HSEsol run on rhombohedral Al2C3N6 (R-3c, rhombohedral) finished: calculated E_g^dir = 4.20 eV, mass density = 2.51 g cm⁻³, formation energy ΔE_cp relative to the most competing phases = 100 meV per atom
HSE06 hybrid DFT run on gamma-B4Na2O7 (P-1, triclinic) finished: calculated E_g^dir = 6.80 eV, calculated electronic band gap E_g with SOC included = 6.80 eV
HSE06 hybrid DFT run on olivine-type GeHoNaO4 (remark: 4f levels left out) finished: calculated E_g^dir = 5.65 eV
HSE06 hybrid DFT run on CaMgAsCl (R-3m) finished: calculated E_g^dir = 3.28 eV, calculated electronic band gap E_g with SOC included = 2.55 eV